DFT results

We ran PBEsol+DMFT at 600 K on V₇CrGa₄N₄ (C2/m, No. 12) and found that its magnetic-ion character at the poorer band edge in DMFT, set to 0 if gapless or if a wide band determines the gap is 0.00 %. We ran r2SCAN+DMFT at 600 K with a fixed double counting on Hf₃V₈Cr (P-4m2, No. 115) (double counting: fixed, bands: r2scan, kelvin: 600) and found that its magnetic-ion character at the poorer band edge in DMFT, set to 0 if gapless or if a wide band determines the gap is 0.00 %. When LiNbFe₂SiP (P4/nmm, No. 129) (double counting: fixed, bands: r2scan, kelvin: 600) is calculated with r2SCAN+DMFT at 600 K with a fixed double counting, the magnetic-ion character at the poorer band edge in DMFT, set to 0 if gapless or if a wide band determines the gap is 0.00 %. We ran PBEsol+DMFT at 600 K on MnAlB₃O₇ (C2/m, No. 12) (double counting: following, bands: pbesol, kelvin: 600) and found that its magnetic-ion character at the poorer band edge in DMFT, set to 0 if gapless or if a wide band determines the gap is 58 %. We ran PBEsol+DMFT at 600 K with a fixed double counting on Fe4AlSn (F-43m) (double counting: fixed, bands: pbesol, kelvin: 600) and found that its magnetic-ion character at the poorer band edge in DMFT, set to 0 if gapless or if a wide band determines the gap is 0.00 % and its site-averaged persistent magnetic moment μ_Fe in DMFT is 1.73 Bohr magnetons. We ran r2SCAN+DMFT at 600 K with a fixed double counting on Nb₆Mn₆BeSi₃As₂ (P3, No. 143) (double counting: fixed, bands: r2scan, kelvin: 600) and found that its magnetic-ion character at the poorer band edge in DMFT, set to 0 if gapless or if a wide band determines the gap is 0.00 %. We ran r2SCAN+DMFT at 600 K on nickel disulfide (Pnnm, No. 58) (double counting: following, bands: r2scan, kelvin: 600) and found that its magnetic-ion character at the poorer band edge in DMFT, set to 0 if gapless or if a wide band determines the gap is 0.00 %. We ran r2SCAN+DMFT at 600 K on calcite-type vanadium borate (double counting: following, bands: r2scan, kelvin: 600) and found that its magnetic-ion character at the poorer band edge in DMFT, set to 0 if gapless or if a wide band determines the gap is 91 %. We ran r2SCAN+DMFT at 600 K with a fixed double counting on YMn₄C₄ (I4/m, No. 87) (double counting: fixed, bands: r2scan, kelvin: 600) and found that its magnetic-ion character at the poorer band edge in DMFT, set to 0 if gapless or if a wide band determines the gap is 0.00 %. We ran PBEsol+DMFT at 600 K on SnVO₄ (I4₁md, No. 109) (double counting: following, bands: pbesol, kelvin: 600) and found that its magnetic-ion character at the poorer band edge in DMFT, set to 0 if gapless or if a wide band determines the gap is 85 %. We ran r2SCAN+DMFT at 600 K with a fixed double counting on ErCoAl (Amm2, No. 38) (remark: 4f levels left out) and found that its magnetic-ion character at the poorer band edge in DMFT, set to 0 if gapless or if a wide band determines the gap is 0.00 %. When Y₂FeIr₃ (P6₃/mmc, No. 194) (double counting: fixed, kelvin: 300) is calculated with r2SCAN+DMFT at 300 K with a fixed double counting, the magnetic-ion character at the poorer band edge in DMFT, set to 0 if gapless or if a wide band determines the gap is 0.00 %. We ran r2SCAN+DMFT at 600 K with a fixed double counting on Ca₂Lu₃Co₅C₅ (P4₂, No. 77) (double counting: fixed, bands: r2scan, kelvin: 600) and found that its magnetic-ion character at the poorer band edge in DMFT, set to 0 if gapless or if a wide band determines the gap is 0.00 %. When Fe4Al2GeSi (P4/mmm) (double counting: fixed, bands: r2scan, kelvin: 600) is calculated with r2SCAN+DMFT at 600 K with a fixed double counting, the magnetic-ion character at the poorer band edge in DMFT, set to 0 if gapless or if a wide band determines the gap is 0.00 %. When Fe₇Sn (Im-3m, No. 229) (double counting: fixed, bands: pbesol, kelvin: 600) is calculated with PBEsol+DMFT at 600 K with a fixed double counting, the magnetic-ion character at the poorer band edge in DMFT, set to 0 if gapless or if a wide band determines the gap is 0.00 % and the site-averaged persistent magnetic moment μ_Fe in DMFT is 1.83 Bohr magnetons. When Mn2CoSn (Imm2) is calculated with PBEsol+DMFT at 600 K with a fixed double counting, the magnetic-ion character at the poorer band edge in DMFT, set to 0 if gapless or if a wide band determines the gap is 0.00 %. We ran r2SCAN+DMFT at 600 K with a fixed double counting on FeRh₃Bi₁₂ (R-3, No. 148) (double counting: fixed, bands: r2scan, kelvin: 600) and found that its magnetic-ion character at the poorer band edge in DMFT, set to 0 if gapless or if a wide band determines the gap is 0.00 %. We ran PBEsol+DMFT at 600 K with a fixed double counting on Zr₈CrCo₁₅ (R-3m, No. 166) (double counting: fixed, bands: pbesol, kelvin: 600) and found that its magnetic-ion character at the poorer band edge in DMFT, set to 0 if gapless or if a wide band determines the gap is 0.00 %. We ran r2SCAN+DMFT at 600 K with a fixed double counting on Fe₆CoAl (P4/mmm, No. 123) and found that its magnetic-ion character at the poorer band edge in DMFT, set to 0 if gapless or if a wide band determines the gap is 0.00 % and its site-averaged persistent magnetic moment μ_Fe in DMFT is 1.58 Bohr magnetons.